formula, space group, functional, remark, result
Mn3Fe9O16, P21/m, r2SCAN+U, -, net moment per formula unit 19.00 μB
ThOs₃P₂, P6/mmm, DFT-r2SCAN, -, net magnetic moment 0.00 μB/formula unit
Ca3Si2, P4/mbm, DFT-r2SCAN, -, magnetic moment 0.53 μB per formula unit
Ca₂Pt₂Ga, C2/c, DFT-r2SCAN, -, magnetic moment per formula unit 0.00 μB
SrMn₂O₄, C2/c, WC, -, magnetic moment 0.00 μB per formula unit
ScMo2B6, R-3m, DFT-r2SCAN, -, magnetic moment 0.00 μB/formula unit
high-temperature monoclinic bismuth phosphate, -, DFT-r2SCAN, -, total magnetic moment 0.00 μB per formula unit
ThGe₂O₆, P6₃/mcm, DFT-r2SCAN, -, total magnetic moment 0.00 μB per formula unit
CaFe₂Si₂, I4/mmm, HSE12s, other calculations of this phase find no net moment, net moment m per formula unit 5.63 μB
Cu9Ga4, P-43m, DFT-r2SCAN, -, total spin moment per formula unit 0.00 μB
Pt₂MnSi, Cmcm, DFT-r2SCAN, the magnetic order is undecided, total spin moment 4.21 μB per formula unit
Cu2Si2O5, I4/mmm, r2SCAN+U, -, net moment 0.00 μB/formula unit